DFT results

Crystal, Space group, Method, Calculated lowest direct energy gap with spin–orbit effects [eV]
ordered Hf₀.₅Zr₀.₅O₂, I4₁md, r2SCAN meta-GGA, 4.89